Calculated properties

Sr2Si2Se5 in P21/c, Se vacancy, site 4e at 0.09 0.08 0.94, in the growth that favours it most; r²SCAN+rVV10 with HSE06 band edges (remark: further charges may be stable); E_form at the VBM (q = +2) 0.01 eV; E_form at the VBM (q = +1) 0.90 eV; E_form at the VBM (q = 0) 1.35 eV; E_form at the VBM (q = -1) 3.66 eV; E_form at the VBM (q = -2) 6.04 eV
WTiB in Cmcm, no. 63, (010) surface plane; r²SCAN; surface energy per unit area 3.07 J/m^2